Calculated properties

When Ga3PAs2 in Imm2 is calculated with PBEsol+D3(BJ), the volume of the conventional unit cell (12 atoms) is 259.5 Å³.